Simulation summary

* Al1 Ru2 Ta1 (#123): DFT (PBE) volume of the unit cell 59.21 Å³, number of atoms in the cell 4
* Mg1 P2 Sr2 (#36): rev-vdW-DF2 volume of the unit cell 540.5 Å³, number of atoms in the cell 20